DFT results

| compound | symmetry | functional | electron effective mass m* [m0] |
|---|---|---|---|
| calcium tartrate | C2/c | r2SCAN+rVV10 | 7.30 |
| Mg2SnGe2O8 | C2/m | DFT (r2SCAN) | 0.33 |